HfTiC<sub>2</sub> in I4<sub>1</sub>/amd, #141 was studied in PBEsol, where its cell volume V equals 177.9 Å³, its number of formula units Z equals 4 and its volume per atom equals 11.12 Å³.
PtIn4Ga in P4/mmm was studied in r2SCAN, where its unit-cell volume (6 atoms) equals 138.5 Å³.
KB<sub>6</sub> in Pm-3m, #221 was studied in r2SCAN-L, where its cell volume equals 74.48 Å³ and its number of formula units Z equals 1.
Within rigid-ion Morse (force field), sillimanite (Al<sub>2</sub>SiO<sub>5</sub>) is found to have a volume of the unit cell (32 atoms) of 321.0 Å³.
Within r2SCAN, NaLi<sub>2</sub>N<sub>9</sub> in C2/m, #12 is found to have a volume of the conventional unit cell (24 atoms) of 283.3 Å³.
Within PBEsol, SnBrCl in Cmmm is found to have a unit cell volume (12 atoms) of 397.3 Å³ and a volume per atom of 33.11 Å³.
CoGaTe<sub>3</sub> in P-3m1, #164 was studied in r2SCAN+rVV10, where its cell volume V (Z = 2) equals 251.3 Å³ and its volume per atom equals 25.13 Å³.
ZrTiCr<sub>4</sub> in P-3m1, #164 was studied in r2SCAN, where its unit cell volume equals 173.3 Å³, its number of formula units Z equals 2 and its volume per atom equals 14.44 Å³.
vysotskite (PdS) in P4<sub>2</sub>/m, #84 was studied in rev-vdW-DF2, where its unit cell volume equals 278.4 Å³ and its number of formula units Z equals 8.
Within r2SCAN, B<sub>6</sub>Bi in Pm-3m, #221 is found to have a cell volume of 74.76 Å³ and a number of formula units Z of 1.
SiGe<sub>5</sub>N<sub>8</sub> in I-4, #82 was studied in MACE-MPA-0 (machine-learned potential), where its cell volume (28 atoms) equals 320.1 Å³ and its volume per atom equals 11.43 Å³.
Within r2SCAN, Zr<sub>2</sub>S in Pnnm, #58 is found to have a unit cell volume of 672.1 Å³, a number of atoms in the cell of 36 and a volume per atom of 18.67 Å³.
Within r2SCAN, GaBNAs in Pmn2<sub>1</sub>, #31 is found to have a conventional cell volume (Z = 2) of 101.3 Å³.
Within PET-OMat-S (machine-learned potential), KYS2 in R-3m is found to have a conventional cell volume (hexagonal axes) of 314.2 Å³ and a number of formula units Z of 3.
Sr<sub>6</sub>La<sub>2</sub>Al<sub>4</sub>O<sub>15</sub> in Cc, #9 was studied in HSE06, where its unit cell volume (108 atoms) equals 1522 Å³.
Li<sub>2</sub>CdGeSe<sub>4</sub> in I-4, #82 was studied in r2SCAN, where its cell volume V (Z = 2) equals 399.5 Å³.
Within PBE, WC-type CrC is found to have a unit cell volume (Z = 1) of 16.59 Å³.
FeCo<sub>2</sub>Pt<sub>5</sub> in Cmmm, #65 was studied in r2SCAN, where its unit-cell volume equals 226.2 Å³ and its number of atoms in the cell equals 16.
Nb3Br8 in R-3m was studied in vdW-DF3-opt2, where its conventional cell volume (hexagonal axes, Z = 6) equals 1667 Å³.
Within r2SCAN+rVV10, Tl<sub>3</sub>La<sub>2</sub>NdSe<sub>6</sub> in C2/m, #12 is found to have a volume of the conventional unit cell (Z = 2) of 749.8 Å³.
Within MACE-MPA-0 (machine-learned potential), MoTa3Co8 in P3m1 is found to have a volume of the conventional unit cell (12 atoms) of 151.6 Å³.
CuSn<sub>3</sub>Ge<sub>8</sub>Te<sub>12</sub> in Cm, #8 was studied in r2SCAN+rVV10, where its cell volume V (48 atoms) equals 1371 Å³.
ScZrGe<sub>2</sub> in Amm2, #38 was studied in PBE, where its cell volume equals 152.9 Å³ and its number of formula units Z equals 2.
GdCuO<sub>2</sub> in R-3m, #166 was studied in r2SCAN, where its volume of the conventional unit cell (hexagonal axes) equals 192.1 Å³ and its number of atoms in the cell equals 12.
Within r2SCAN, ScRhCu<sub>2</sub> in P6<sub>3</sub>mc, #186 is found to have a volume of the conventional unit cell of 121.1 Å³ and a number of atoms in the cell of 8.
Within PET-OMAD-S (machine-learned potential), Sn2S3Te in Ima2 is found to have a volume of the unit cell of 597.4 Å³ and a number of atoms in the cell of 24.
Within r2SCAN, WB<sub>2</sub>P<sub>4</sub> in P6<sub>3</sub>mc, #186 is found to have a volume of the conventional unit cell (42 atoms) of 573.7 Å³.
BaSr<sub>3</sub>Mg<sub>2</sub>As<sub>3</sub>P in Cm, #8 was studied in r2SCAN, where its cell volume equals 587.7 Å³, its number of formula units Z equals 2 and its volume per atom equals 29.38 Å³.
SrAuSi<sub>3</sub> in I4mm, #107 was studied in BLYP, where its cell volume V equals 210.8 Å³ and its number of atoms in the cell equals 10.
Within revTPSS, HgZr2Mo in P4/mmm is found to have a unit cell volume of 78.91 Å³ and a number of formula units Z of 1.
Within r2SCAN+rVV10, Rb<sub>3</sub>SmBi<sub>2</sub>Te<sub>6</sub> in C2/m, #12 is found to have a unit cell volume of 917.5 Å³ and a number of atoms in the cell of 24.
Within r2SCAN, CaRh<sub>4</sub>Sn<sub>6</sub> in I-42m, #121 is found to have a cell volume V of 466.6 Å³ and a number of atoms in the cell of 22.